Calculated properties

r2SCAN gives a (001)-oriented Ce1 Ge2 Ni1 surface in Cmcm (top layer Ce1 Ge2 Ni1, then Ce1 Ge2 Ni1) an outward shift δz of outer Ce atoms with respect to mid-slab of -0.04 angstrom and an outward shift δz of outer Ni atoms with respect to mid-slab of -0.12 angstrom.
r2SCAN gives a (101̄0)-oriented Ir2 Mg3 Pd1 Y3 surface in P6̄2m (top layer Y, then Ir) an outward shift δz of outer Y atoms with respect to mid-slab of -0.10 angstrom.